* rhombohedral CdZnSeS (R3m), electron carriers: HSE06 + spin-orbit coupling Seebeck coefficient at 300 K (doping 1e+18 per cm³) -257 μV/K, Seebeck coefficient at 300 K (doping 1e+19 per cm³) -96 μV/K, Seebeck coefficient at 300 K (doping 1e+20 per cm³) -26 μV/K
* SrCrTi(PO4)3 (R3c): r2SCAN+U shifted to the HSE06 gap refractive index at 589 nm (across c) 1.78, refractive index at 589 nm (along c) 1.82